First-principles data

[r2SCAN+rVV10] Ir₂OS₃ (R3m): conventional cell volume (hexagonal axes) = 285.3 Å³, number of atoms in the cell = 18
[r2SCAN+rVV10] C₂₀H₁₃ClN₂O₃S (P-1): unit cell volume (80 atoms) = 836.0 Å³, volume per atom = 10.45 Å³
[MACE-MPA-0 (machine-learned potential)] Al₂CS (P3m1): unit cell volume (4 atoms) = 62.62 Å³
[HSEsol] Ba₁₆AgAl₆NbSb₈S₄₀ (Cm): unit cell volume = 3806 Å³, number of formula units Z = 2, volume per atom = 26.43 Å³
[LDA] ordered PbTe₀.₂₅Se₀.₇₅ (Pm-3m): conventional cell volume = 226.2 Å³, number of atoms in the cell = 8
[MACE-MPA-0 (machine-learned potential)] PuPb (Cmmm): unit-cell volume = 111.6 Å³, number of atoms in the cell = 4
[PBEsol] W₂Co (Cmmm): cell volume V = 166.0 Å³, number of formula units Z = 4
[r²SCAN] TaRhZn (I4mm): unit cell volume = 89.94 Å³, number of atoms in the cell = 6, volume per atom = 14.99 Å³